Computed values

1. triclinic La3Y13O24 in P1, #1: DFT (r2SCAN) largest electro-optic tensor element rij 0.30 pm/V, maximum electro-optic figure of merit n³r 2.25 pm/V, maximum n³r/ε with ε along the applied field 0.16 pm/V